Computed values

monoclinic CeHg2In3Br6 [C2/m] by r²SCAN+U → site moments (Ce) 1.01 μB
Co2CrGe Heusler alloy by r2SCAN → site moments (Co) 0.98 μB, site moments (Cr) 2.16 μB, site moments (Ge) -0.04 μB
orthorhombic Ni5IrCu2 [Immm] by r2SCAN → site moments (Ir) 0.62 μB
cubic Mo4Fe2C [Fd-3m] by r2SCAN → site moments (Fe) 2.46 μB